Calculated properties

## BaNiN [Pbcm]
r2SCAN results
net magnetic moment: 0.00 μB per formula unit